La2AcGaN4 (Cmcm) / r2SCAN meta-GGA / E_form: -1.23 eV per atom
V2CrRh5 intermetallic (Pbam, no. 55) / r2SCAN meta-GGA / E_form: -0.35 eV per atom
Zr3C2N (P-3m1, no. 164) / r2SCAN meta-GGA / E_form: -1.41 eV per atom
Lu2ScO2 (I4/mmm) / r2SCAN meta-GGA / E_form: -2.31 eV per atom
TlCu3Co4O12 (thallium copper cobalt oxide) (Im-3, no. 204) / r2SCAN+U / E_form: -0.94 eV per atom
TiIrPtFe intermetallic (Pmmm, no. 47) / RPA@PBEsol (remark: doubtful: it includes the strain energy of another functional's geometry) / E_form: -0.66 eV per atom
CaY2Al (P4/mmm) / r2SCAN meta-GGA / E_form: -0.16 eV per atom
α-BiLi / r2SCAN+rVV10 / E_form: -0.41 eV per atom
C4H2P2OCl4 (P-42_1m, no. 113) / r2SCAN+rVV10 / E_form: -0.36 eV per atom
LiYbBi intermetallic (Pnma, no. 62) / r2SCAN+rVV10 / E_form: -0.90 eV per atom
ordered K2S0.5Se0.5 (P4/mmm, no. 123) / DFT (PBEsol) / E_form: -1.08 eV per atom
tetragonal barium dicarbide (I4/mmm, no. 139) / vdW-DF-cx / E_form: 0.03 eV per atom [experiment: formation enthalpy = -18 kcal/mol (298 K)]